At the r²SCAN level, the 121Sb Mössbauer spectrum of NaTl2SbO6 in R3 shows an isomeric shift of Sb referred to InSb of 7.66 mm/s, an electric quadrupole interaction parameter eQV_zz for antimony of -0.33 mm/s, a zz component of the Sb electric-field-gradient tensor in its principal axis system of 0.76 ×10²¹ V/m² and a ηQ(Sb) of 0.00.
According to r2SCAN+SOC, SnSiGe2 in Fmm2, no. 42 has a density of states within about 0.2 eV of the Fermi energy of 0.022 states/eV per atom.
According to r2SCAN+rVV10, C10H6O2N2F6 in P-1, no. 2 has a N quadrupolar coupling magnitude of 3.11 MHz and a highest nuclear quadrupole resonance frequency of nitrogen of 2.67 MHz.
According to r2SCAN+D3(BJ)-ATM, Cd4SnSiO8 in I-4 has a calculated bandgap of 1.55 eV.
At the r²SCAN level, KNbO3 in Amm2 (-1.6% biaxial strain in the (010) plane) shows a unit-cell parameter a of 3.902 Å, a b-axis lattice constant of 5.772 Å, a lattice parameter c of 5.650 Å, a crystallographic density Dx of 4.697 g/cc, a mean nearest-neighbour distance of 2.054 Å and a minimum distance from O to its nearest neighbors of 1.875 Å. In the lab, KNbO3 (perovskite, Amm2) shows a = 4.007 Å (on the paper's own axes). In the lab, unstrained KNbO3 (rhombic, Amm2) shows a density of 4.64 g/cm³.
At the r2SCAN shifted to the HSE06 gap level, InGaAl2O6 in C2/c shows a n(589 nm) at 11° from the a axis of 1.78, a refractive index nb at 589 nm of 1.80 and a principal index of refraction at λ = 589 nm with vibration direction 14° from c of 1.86.
At the HSE06 level, SnGa4Sb2Te in Fmm2, no. 42 shows a formation energy of -0.21 eV atom⁻¹.
At the HSE06 level, GeTaF7 in P2_1, no. 4 shows a calculated min. direct gap of 5.88 eV, a calculated energy gap including spin-orbit interaction of 5.69 eV and a calculated SOC-corrected minimum direct gap of 5.81 eV.
According to strained cells' stresses (r2SCAN), WCu3SbTe3 in R3m, no. 160 (temperature: 900, bands: hse06, carriers: electrons, doping: 19) has an input longitudinal modulus for the AMSET calculation of 68 GPa.
At the r2SCAN+rVV10 level, Tl2AgNpCl8 in P2/m shows a formation energy of -1.43 eV atom⁻¹.
At the optB86b-vdW level, tin sesquioxide in P2_1/c, no. 14 shows a barrier height for layer gliding of 9.91 meV/Å^2.
According to r2SCAN shifted to the HSE06 gap, BiCo2Ti2Sb in Pm, no. 6 has a refractive index n (λ → ∞) of 4.34, an optical dielectric constant of 18.9, a refractive index at a wavelength of 589 nm of 8.14, a long-wavelength Δn of 0.007, a birefringence (λ = 589 nm) of 0.119 and a direct optical absorption onset E_onset at 1 μm⁻¹ of 1.85 eV.
At the GGA-PBEsol level, HgSrBaGe in F-43m, no. 216 shows a density of states within about 0.4 eV of the Fermi energy of 0.238 states/eV per atom.
According to HSE06, C26H18Br4CuN4O2 in P-1, no. 2 has a calculated bandgap of 1.81 eV.
At the r2SCAN+U level, MnDy2BaO5 in Pnma, no. 62 (remark: without LO-TO splitting) shows a top zone-centre optical mode of 606 1/cm.
At the r²SCAN level, BiGdO3 in P31m, no. 157 shows a shear modulus of 38 GPa and an elastic modulus (E) of 103 GPa.